{"compound": "KYS₂", "space_group": "R3̄m", "method": "r2SCAN+rVV10", "vibrational contribution to the entropy at 50 K [J/(mol K)]": 9.6, "vibrational contribution to the entropy at 100 K [J/(mol K)]": 38.0, "vibrational contribution to the entropy at 200 K [J/(mol K)]": 89.2, "vibrational contribution to the entropy at 298 K [J/(mol K)]": 124.8, "vibrational contribution to the entropy at 600 K [J/(mol K)]": 192.0, "vibrational contribution to the entropy at 1000 K [J/(mol K)]": 242.4}